Computed values

We ran PBEsol on CoIr7 (Fm-3m, No. 225) and found that its minimum optical phonon frequency ω_min at the Γ point (imaginary modes negative) is 91.79 1/cm.
When TiAgNaRb2S4 (C222, No. 21) is calculated with r2SCAN, the calculated lowest direct band-gap energy E_dir is 2.080 eV.
We ran HSE06 on SrSnO3 (Cmcm) and found that its calculated electronic band gap is 3.46 eV. Experiment gives SrSnO3 (Pnma) a band gap of 4.16 eV.
We ran r2SCAN on ZrLa2CaO6 (R3, No. 146) and found that its gravimetric heat capacity at constant volume (298 K) is 0.408 J/(g K).
We ran r2SCAN on the neutral V_Rb defect in Cu2RbCs3P2 (Pm, No. 6) (32-atom cell, from the pure elements) and found that its defect formation energy is 0.81 eV.
When Ce2TeF4 (R-3m, No. 166) is calculated with HSE06, the calculated lowest direct bandgap is 2.85 eV.
When PdS2Cl6 (P-1) is calculated with HSE06, the calculated lowest direct bandgap is 2.86 eV.
When the La_Ca defect in orthorhombic Ca2Ge (site 4c at 0.02 0.25 0.18, in the growth that favours it most) is calculated with r²SCAN with HSE06 band edges, the charge-state +1 formation energy (E_F at the VB maximum) is -0.29 eV and the charge-state 0 formation energy (E_F at the VB maximum) is 0.44 eV.
We ran r2SCAN on Ba3Pt2Ag2Zn4 (P-3m1) and found that its plasma frequency is 3.82 eV, its Fermi-surface rms average of v_F is 6.52 ×10⁵ m/s, its electrical resistivity times electron MFP is 24.1 ×10⁻¹⁶ Ω m², its minimum plasma frequency is 2.79 eV, its maximum plasma energy ħω_p is 4.25 eV and its ρλ product along the best axis is 19.4 ×10⁻¹⁶ Ω m².
When DyPS4 (I4_1/acd, No. 142) (at 300 K) is calculated with r2SCAN, the size of cubic forces relative to harmonic forces in per cent for classical thermal motion is 16, the percentage contribution of four-phonon processes to the scattering of heat-carrying phonons is 6 and the coherence contribution to lattice thermal conductivity in percent is 18.
We ran HSE06 on the (11-20) surface of Ga5N2PAs2 (R3m) (3.6 Å film) and found that its surface ionization energy is 6.07 eV.
We ran PBEsol on SnAuCu (I4/mmm, No. 139) (+3.6% uniaxial strain along [100], other dimensions held) and found that its density of electronic states g(E) within roughly 0.2 eV on either side of the Fermi level is 0.306 states/eV per atom, its strain energy per atom is 9.306 meV per atom and its uniaxial stress (tension positive) is 4.469 GPa.
We ran r²SCAN+rVV10 on La3AlVSe7 (P63) and found that its energy above the convex hull is 0.0 meV per atom, its cohesive energy of the solid is 5.27 eV per atom and its crystal density is 5.69 g/cc.
We ran r²SCAN with HSE06's shift on glassy 32.5In2O3–38.4GeO2–18.5ZnO–10.6SnO2 (mol%) (remark: a learned potential made the glass) and found that its refractive index at a wavelength of 633 nm is 2.006.
When SrLaON (P4/mmm) is calculated with r2SCAN, the in-plane electron effective mass m*_ab is 0.29 m_e and the c-axis electron effective mass is 1.6 m_e.
When O on F's site in Ba2ScO3F (I4mm) is calculated with r²SCAN with HSE06 band edges (remark: further charges may be stable), the unpaired electron number in the q = 0 state is 1 and the unpaired electron number in the q = -1 state is 0.00.
When Y4CoTe3 (Cmmm) is calculated with SevenNet-l3i5 (machine-learned potential), the formation energy per atom is -1.06 eV per atom.
When a random solid solution of Mo0.75Ru0.25S2 (R3m, No. 160) is calculated with r²SCAN+rVV10, the avg. NN spacing (Mo–S) is 2.41 angstrom and the avg. NN spacing (Ru–S) is 2.38 angstrom.
When ZnGa2GeN4 (I-42m) is calculated with the study of doping limits (r²SCAN+rVV10, against HSE06's band edges), the n-type Fermi-level limit below E_C is 0.297 eV and the E_F − E_V at the p-type doping limit is 1.78 eV.
We ran r²SCAN+SOC on p-type carriers in Ga5O8H (P6_3mc, No. 186) and found that its Seebeck coefficient S at T = 300 K and doping concentration 1e+18 cm⁻³ is 727 uV/K, its Seebeck coefficient S at T = 300 K and doping concentration 1e+19 cm⁻³ is 529 uV/K, its Seebeck coefficient S at T = 300 K and doping concentration 1e+20 cm⁻³ is 332 uV/K and its Seebeck coefficient S at T = 300 K and doping concentration 1e+21 cm⁻³ is 149 uV/K.
When Zn15Au2Hf2 (R-3m, No. 166) is calculated with r2SCAN, the Hf-site field-gradient asymmetry parameter is 0.00.
We ran r²SCAN+rVV10 on MgHg2Te3 (Cmc21) (remark: without LO-TO splitting) and found that its highest Γ-point phonon frequency is 255 1/cm.
When C4H14N12O2 (P2_1/c, No. 14) is calculated with r²SCAN+rVV10, the N 2p electron count per atom (filled states) is 3.6 and the centre of gravity of the occupied N 2p states with respect to the top of the valence band is -5.33 eV.
When Zn2MoO7Se (P2_1, No. 4) is calculated with r2SCAN (remark: signs depend on the cell's orientation), the ionic contribution to the Pockels coefficient r32 is 1.87 pm/V, the ionic contribution to the Pockels coefficient r43 is 0.80 pm/V, the ionic contribution to the Pockels coefficient r52 is 1.03 pm/V, the ionic contribution to the Pockels coefficient r41 is 0.85 pm/V, the ionic contribution to the Pockels coefficient r12 is 0.30 pm/V and the ionic contribution to the Pockels coefficient r63 is 0.67 pm/V.